First-principles data

Hg2SnSiAs4 (space group I-4)
functional: G0W0 from HSE06 with spin-orbit coupling
E_inv (G0W0, negative for inverted bands): -0.17 eV
energy margin of the class assignment at the G0W0 level: 0.12 eV